Simulation summary

Calculations on Sn_Mg in tetragonal Ca4MgAg5 (space group No. 123) (1-in-4 replacement) with PBEsol yield an electronic DOS in a window of about ±0.4 eV centered on the Fermi energy of 0.536 states/eV per atom.

Calculations on monoclinic W2O5 (space group No. 15) with AM05 yield an electronic DOS in a window of about ±0.4 eV centered on the Fermi energy of 0.316 states/eV per atom.